Simulation summary

[an estimate of the branch point (r²SCAN+rVV10)] Cs3K(TeO3)2 (space group P-3): height of the branch point above the valence-band top = 2.13 eV